Calculated properties

1. RbCo2RhCl8 (R-3, rhombohedral): r2SCAN+U+rVV10 first-neighbor distance r(Co–Cl) 2.21 angstrom, first-neighbor distance r(Rh–Cl) 2.35 angstrom, first-neighbor distance r(Rb–Cl) 3.53 angstrom
2. Ca2Zn16Al (R3m, rhombohedral): r²SCAN Zn–Zn nearest-neighbor distance 2.55 angstrom, first-neighbor distance r(Zn–Al) 2.58 angstrom, first-neighbor distance r(Ca–Zn) 3.09 angstrom
3. Cu2TiS3 (Cc, monoclinic): r²SCAN first-neighbor distance r(Ti–S) 2.25 angstrom, first-neighbor distance r(Cu–S) 2.28 angstrom
4. Sr2In5Ga3 (P-4m2): r²SCAN first-neighbor distance r(In–Ga) 2.64 angstrom, Ga–Ga nearest-neighbor distance 2.75 angstrom, In–In nearest-neighbor distance 2.95 angstrom, first-neighbor distance r(Sr–In) 3.58 angstrom
5. Sc2TiCo5Si2 (P4/mbm, tetragonal): r²SCAN first-neighbor distance r(Co–Si) 2.26 angstrom, first-neighbor distance r(Ti–Co) 2.55 angstrom, first-neighbor distance r(Sc–Si) 2.64 angstrom
6. LaAuO3 (Pbcm): r²SCAN first-neighbor distance r(Au–O) 1.98 angstrom, first-neighbor distance r(La–O) 2.43 angstrom
7. Ca2(CN2)I2 (C2/m, monoclinic): r2SCAN+rVV10 first-neighbor distance r(C–N) 1.23 angstrom, first-neighbor distance r(Ca–N) 2.43 angstrom, first-neighbor distance r(Ca–I) 3.15 angstrom
8. PtAu6In (Amm2, orthorhombic): r²SCAN first-neighbor distance r(Pt–In) 2.84 angstrom, first-neighbor distance r(Au–In) 2.85 angstrom, Au–Au nearest-neighbor distance 2.87 angstrom, first-neighbor distance r(Pt–Au) 2.87 angstrom
9. La8Ru2Zn (C2/m, monoclinic): r²SCAN first-neighbor distance r(La–Ru) 2.60 angstrom, first-neighbor distance r(Ru–Zn) 2.64 angstrom
10. LiLuNiSn (F-43m): r²SCAN first-neighbor distance r(Li–Lu) 2.78 angstrom, first-neighbor distance r(Li–Sn) 2.78 angstrom, first-neighbor distance r(Lu–Ni) 2.78 angstrom
11. K2HoPuO6 (Fm-3m, cubic): r²SCAN first-neighbor distance r(Pu–O) 2.00 angstrom, first-neighbor distance r(Ho–O) 2.23 angstrom, first-neighbor distance r(K–O) 2.99 angstrom
12. LiHfNiGa (F-43m, cubic): r²SCAN first-neighbor distance r(Hf–Ni) 2.61 angstrom, first-neighbor distance r(Li–Ga) 2.61 angstrom, first-neighbor distance r(Li–Hf) 2.61 angstrom
13. TaNb (Fd-3m, cubic): r²SCAN first-neighbor distance r(Ta–Nb) 2.86 angstrom
14. NaPdPaTe3 (Cmcm): r2SCAN+rVV10 first-neighbor distance r(Pd–Te) 2.68 angstrom, first-neighbor distance r(Pa–Te) 3.03 angstrom, first-neighbor distance r(Na–Te) 3.26 angstrom
15. PtCuZn3 (C2/c, monoclinic): r²SCAN first-neighbor distance r(Cu–Zn) 2.63 angstrom, first-neighbor distance r(Pt–Zn) 2.65 angstrom
16. Ag2MgF4 (Cmmm, orthorhombic): r²SCAN first-neighbor distance r(Mg–F) 1.95 angstrom, first-neighbor distance r(Ag–F) 2.35 angstrom
17. La6Al2ON (Fm-3m, cubic): r2SCAN+rVV10 first-neighbor distance r(La–N) 2.50 angstrom, first-neighbor distance r(La–O) 2.54 angstrom, first-neighbor distance r(La–Al) 3.57 angstrom
18. NaAg2Br3 (I4/mmm): r2SCAN+rVV10 first-neighbor distance r(Ag–Br) 2.86 angstrom, first-neighbor distance r(Na–Br) 2.89 angstrom
19. Fr2CrS2 (Ibam, orthorhombic): r2SCAN+rVV10 first-neighbor distance r(Cr–S) 2.40 angstrom, first-neighbor distance r(Fr–S) 3.56 angstrom
20. rock-salt strontium oxide: r²SCAN first-neighbor distance r(Sr–O) 2.58 angstrom
21. Gd6RhCl10 (P-1, triclinic): r2SCAN+rVV10 first-neighbor distance r(Gd–Rh) 2.63 angstrom, first-neighbor distance r(Gd–Cl) 2.67 angstrom
22. LaCu4Sb3 (P4/mmm, tetragonal): r²SCAN first-neighbor distance r(Cu–Sb) 2.59 angstrom, first-neighbor distance r(La–Cu) 3.49 angstrom
23. CaAg6F8 (R-3, rhombohedral): r²SCAN first-neighbor distance r(Ag–F) 2.25 angstrom, first-neighbor distance r(Ca–F) 2.35 angstrom
24. Cs2NiP2S6 (P21/c, monoclinic): r2SCAN+rVV10 first-neighbor distance r(P–S) 2.01 angstrom, first-neighbor distance r(Ni–S) 2.46 angstrom, first-neighbor distance r(Cs–S) 3.56 angstrom
25. HfVSe4 (C2/m, monoclinic): r2SCAN+rVV10 first-neighbor distance r(V–Se) 2.54 angstrom, first-neighbor distance r(Hf–Se) 2.63 angstrom
26. Mn8O21 (P-1, triclinic): r2SCAN+U first-neighbor distance r(Mn–O) 1.55 angstrom
27. Mn2FeSnN (P4/mmm, tetragonal): r²SCAN first-neighbor distance r(Fe–N) 1.94 angstrom, first-neighbor distance r(Mn–N) 2.06 angstrom, first-neighbor distance r(Mn–Sn) 2.83 angstrom
28. Sr3Mn2NbO9 (P-3m1, trigonal): r2SCAN+U first-neighbor distance r(Mn–O) 1.93 angstrom, first-neighbor distance r(Nb–O) 1.97 angstrom, first-neighbor distance r(Sr–O) 2.70 angstrom
29. Mn2PdAu5 (Pbam, orthorhombic): r²SCAN first-neighbor distance r(Mn–Au) 2.80 angstrom, first-neighbor distance r(Mn–Pd) 2.83 angstrom, first-neighbor distance r(Pd–Au) 2.84 angstrom, Au–Au nearest-neighbor distance 2.86 angstrom
30. double perovskite LiLa2TaO6: r²SCAN first-neighbor distance r(Ta–O) 1.98 angstrom, first-neighbor distance r(Li–O) 2.15 angstrom, first-neighbor distance r(La–O) 2.39 angstrom
31. NiCoO3 (P-1, triclinic): r2SCAN+U first-neighbor distance r(Co–O) 1.82 angstrom, first-neighbor distance r(Ni–O) 1.97 angstrom
32. Fr2PmAgBr6 (Fm-3m): r2SCAN+rVV10 first-neighbor distance r(Ag–Br) 2.82 angstrom, first-neighbor distance r(Pm–Br) 2.84 angstrom, first-neighbor distance r(Fr–Br) 4.00 angstrom